Calculated properties

formula, space group, method, remark, magnetic moment per formula unit [μB]
GaGe8As, Imm2, HSE06, -, 0.00
Ca2DyTaO6, R3, r2SCAN, 4f moments left out, 0.00
cobalt zinc silicide (Co2ZnSi), P4/mmm, r2SCAN, -, 0.00
strontium cobalt platinum oxide (Sr2CoPtO6), I4/m, HSE06, another spin order may be lower, 3.0
hafnium titanium bromide (HfTiBr6), Fm-3m, TPSS, not the ground state, 2.00
InCr5S8, C2/m, r2SCAN, -, 0.00
tin niobium tungsten oxide (Sn4Nb8W5O39), P4, r2SCAN, -, 0.00
zinc uranium oxide (ZnUO4), Pbcn, r2SCAN, -, 0.00
Cs2SiSb2, Ibam, r²SCAN+rVV10, -, 0.00
Fe13O15, P-1, r²SCAN+U, -, 0.00
MnFe2Al3 intermetallic, P4/mmm, WC, -, 3.10
barium calcium vanadium oxide (BaCaVO4), P4/nmm, r²SCAN+U, -, 0.00
LiMgTiTaO6, R3, r2SCAN, -, 0.00
LiZnBO3, C2/c, r2SCAN, -, 0.00
scandium niobium carbide (ScNb4C4), I4/m, r2SCAN, -, 0.00
silver manganese bromide (AgMnBr4), P21/c, r²SCAN+rVV10, -, 4.00
cesium bismuth fluoride (CsBi3F10), Fm-3m, HSE06, -, 0.00
Li7Ti2Ag6 intermetallic, P-3m1, r2SCAN, -, 0.00
KTaW2Te3, P21/m, r²SCAN+rVV10, -, 0.00
tungsten arsenide (WAs2), C2/m, r2SCAN, -, 0.00
potassium copper cobalt oxide (K2Cu3CoO6), R-3m, r2SCAN, the magnetic order is undecided, 2.00
HfTi2O6, Pbcn, r2SCAN, -, 0.00
TcKH2F8, P-1, r²SCAN+rVV10, -, 2.00
HfBeB, P63/mmc, r2SCAN, -, 0.00
Na4P2S7, Cm, r²SCAN+rVV10, -, 0.00
Tl2Si2O5, Fm-3m, HSE06, -, 0.00
lutetium cobalt zirconium oxide (Lu2CoZrO6), Fm-3m, PBE, doubtful; another spin order may be lower, 0.74
nickel hafnium titanium oxide (Ni2HfTiO6), R3, r²SCAN0, another spin order may be lower, 4.0
neodymium indium vanadium nitride (NdInVN3), Cmcm, r2SCAN, 4f moments left out, 0.00
ErKPo2, P63/mmc, PBEsol, another spin order may be lower, 2.71
Fe4CoPt intermetallic, P2/m, mBEEF, another spin order may be lower, 13.99
ruthenium molybdenum selenide (RuMo2Se4), P-1, r²SCAN+rVV10, -, 0.00